Computed values

Compound	Symmetry	Theory	Refractive index at long wavelengths	Electronic permittivity	Refractive index at 589 nm	Birefringence at long wavelengths	Birefringence at 589 nm	Onset of direct absorption at 1 per μm [eV]
MgZn2N2	P-3m1	r2SCAN shifted to the HSE06 gap	2.52	6.36	2.67	0.184	0.429	1.48